Compound	Symmetry	Method	Remark	Total magnetic moment per formula unit [μB]
Mg2PdH	I4/mcm, No. 140	DFT-PBE	-	0.00
CdCo3O4	R-3m, No. 166	DFT-PBEsol	-	0.00
RbTiBr3	P63/mmc, No. 194	r2SCAN+rVV10	-	0.00
AgNO3	R3c	r2SCAN+D4	-	0.00
MnP-type VAs	-	DFT-PBE	-	0.00
RbVO2	P4/mmm	DFT-PBE	another spin order may be lower	2.0
K3Ni2F9	P63/mmc, No. 194	PBE+U	another spin order may be lower	6.01
Zr3Ta2Si3C	P63/mcm, No. 193	DFT-r2SCAN	-	0.00
OsPS	P21/c, No. 14	DFT-r2SCAN	-	0.00
FeGa2	Fddd, No. 70	DFT-PBE	-	0.00
Sr2NiO3Cl	P4/nmm, No. 129	rMGGAC	-	1.00
LaMnS3	Pnma	DFT-r2SCAN	-	0.00
K2PdBr6	I4/m, No. 87	r2SCAN+rVV10	-	0.00
PtPdNiGa	Pmmm	DFT-r2SCAN	-	0.85
Pd6Au5As	Cmmm, No. 65	DFT-r2SCAN	-	0.00
BaCaMnCoO5	I4/mmm, No. 139	DFT-HSE06	another spin order may be lower	7.00
BeHCl	P21/c, No. 14	r2SCAN+rVV10	-	0.00
Li2EuYbSb2	Pmn21	DFT-r2SCAN	-	7.00
CoBr2	P-3m1	DFT (LDA)	other calculations of this phase find no net moment	2.81
Th6Mn23-type Yb6Fe23	Fm-3m	DFT-r2SCAN	-	59.57
WMoFeB2	Cmmm, No. 65	DFT-r2SCAN	another spin order may be lower	2.52
IrCuZn	C2/m, No. 12	DFT-r2SCAN	-	0.00
SnSiO3	R3m, No. 160	DFT-PBE	-	0.00
LiBeN	P4/nmm, No. 129	DFT-r2SCAN	-	0.00